lutetium pyrogermanate (#12) was studied in SevenNet-0 (machine-learned potential), where its conventional cell volume (Z = 2) equals 303.5 Å³.
MgCdSe2 (#31) was studied in HSE, where its unit-cell volume equals 204.7 Å³, its number of atoms in the cell equals 8 and its volume per atom equals 25.58 Å³.
Within LDA, GeBi2SeTe3 (R3m) is found to have a volume of the conventional unit cell (hexagonal axes) of 616.6 Å³ and a number of formula units Z of 3.
Within rev-vdW-DF2, hafnium tritelluride (#63) is found to have a cell volume V (16 atoms) of 448.8 Å³.
HfZrSn2Se8 (C2) was studied in GGA-PBEsol, where its volume of the conventional unit cell (24 atoms) equals 723.8 Å³.
Within LDA, indium antimonide (#71) is found to have a volume of the unit cell of 104.9 Å³ and a number of formula units Z of 2.
Rb3BrF (P3m1) was studied in rev-vdW-DF2, where its volume of the conventional unit cell (Z = 1) equals 197.7 Å³ and its volume per atom equals 39.54 Å³.
Zn3BN3 (P63/m) was studied in r²SCAN, where its unit cell volume (42 atoms) equals 497.7 Å³.
Sc4AsTe4 (I4/m) was studied in GGA-PBEsol, where its cell volume (18 atoms) equals 462.1 Å³.
RuPdAs6 (C2/m) was studied in r²SCAN, where its unit cell volume (32 atoms) equals 625.6 Å³ and its volume per atom equals 19.55 Å³.
RbSrFe2Br8 (#1) was studied in r2SCAN+U+rVV10, where its cell volume V (12 atoms) equals 403.8 Å³ and its volume per atom equals 33.65 Å³.
Within r2SCAN+D3(BJ), Ag2CuPS4 (#82) is found to have a unit cell volume (16 atoms) of 312.5 Å³.
Within MACE-MPA-0 (machine-learned potential), Cs2Sr2AsBi (P4mm) is found to have a cell volume of 271.6 Å³, a number of formula units Z of 1 and a volume per atom of 45.27 Å³.
Within MACE-MPA-0 (machine-learned potential), Sr2TiRuO6 (#87) is found to have a cell volume (20 atoms) of 249.4 Å³.
PbPtBr6 (#15) was studied in r2SCAN+rVV10, where its unit cell volume equals 947.5 Å³ and its number of formula units Z equals 4.
Within GGA-PBEsol, BaPdSn (P213) is found to have a unit-cell volume of 354.6 Å³ and a number of formula units Z of 4.